Computed values

[HISS+SOC] TiW2NbO8 (space group Cmmm), (100) surface, 10.1 Å film: average DOS within approximately ±0.2 eV of the Fermi level = 0.125 states/eV per atom